First-principles data

[r2SCAN+rVV10] Cu4O3 in I41/amd: conventional cell volume (28 atoms) = 327.3 Å³
[r2SCAN+U] MnBaO2 in R-3m, no. 166: conventional cell volume (hexagonal axes, 12 atoms) = 185.3 Å³, volume per atom = 15.44 Å³
[revPBE] alpha-dibismuth trimolybdenum dodecaoxide: conventional cell volume (Z = 4) = 1597 Å³
[r2SCAN meta-GGA] Zn3Rh2Ca3 in Pnma, no. 62: conventional cell volume = 679.4 Å³, number of atoms in the cell = 32
[SevenNet-0 (machine-learned potential)] In2PdPt2Zr3Mg in Amm2, no. 38: conventional cell volume (Z = 2) = 353.6 Å³
[DFT (PBEsol)] cristobalite-type germanium(IV) oxide in P41212, no. 92: conventional cell volume (Z = 4) = 176.9 Å³
[r2SCAN meta-GGA] LiSi2BO6 in P1, no. 1: conventional cell volume (Z = 2) = 212.4 Å³, volume per atom = 10.62 Å³
[r2SCAN meta-GGA] ScCoC2 in Amm2: conventional cell volume (Z = 2) = 83.35 Å³, volume per atom = 10.42 Å³
[AM05] Ti6Al3C2N in Cm: conventional cell volume (Z = 2) = 321.3 Å³
[PET-OMat-S (machine-learned potential)] Zn2AuPtGe2 in R3m, no. 160: conventional cell volume (hexagonal axes, Z = 3) = 338.0 Å³
[r2SCAN+rVV10] V3In2Cl8 in C2/m, no. 12: conventional cell volume (Z = 2) = 679.9 Å³, volume per atom = 26.15 Å³
[DFT (PBEsol)] Nb3RuCN2 in Immm: conventional cell volume (Z = 2) = 160.5 Å³
[HSE06 hybrid DFT] Al3CuSc2 in Cm, no. 8: conventional cell volume (Z = 2) = 213.5 Å³, volume per atom = 17.80 Å³
[PET-OMat-S+D3(BJ) (machine-learned potential)] marcasite-type RuAs2 in Pnnm: conventional cell volume (Z = 2) = 99.83 Å³, volume per atom = 16.64 Å³
[r2SCAN+D3(BJ)-ATM+SOC] Hg2Cd3MgTe6 in P3m1, no. 156: conventional cell volume (Z = 1) = 413.9 Å³, volume per atom = 34.49 Å³
[DFT (PBE)] K4BePAs in R3m: conventional cell volume (hexagonal axes, 21 atoms) = 707.6 Å³, volume per atom = 33.69 Å³
[PET-MAD-S 1.6 (machine-learned potential)] Ba7SrPb2Te10 in Amm2: conventional cell volume = 1654 Å³, number of formula units Z = 2
[r2SCAN+rVV10] MgScAlO4 in P2/m: conventional cell volume (Z = 2) = 149.2 Å³
[MACE-MPA-0 (machine-learned potential)] RuBaO4 in I41/a, no. 88 (remark: not the ground state): conventional cell volume (24 atoms) = 422.3 Å³
[r2SCAN+rVV10] GeTeSe in Immm: conventional cell volume (Z = 4) = 360.2 Å³
[optB86b-vdW] W2NbTa3 in P4/mmm, no. 123: conventional cell volume = 102.9 Å³, number of formula units Z = 1
[r2SCAN meta-GGA] ScV2Ge in P4/mmm: conventional cell volume (Z = 12) = 817.4 Å³
[r2SCAN+rVV10] Ga2Ag3P3 in Cmc21, no. 36: conventional cell volume (Z = 4) = 588.8 Å³
[HSE06 hybrid DFT] GaIn5AsPSb4 in Cm, no. 8: conventional cell volume = 747.0 Å³, number of formula units Z = 2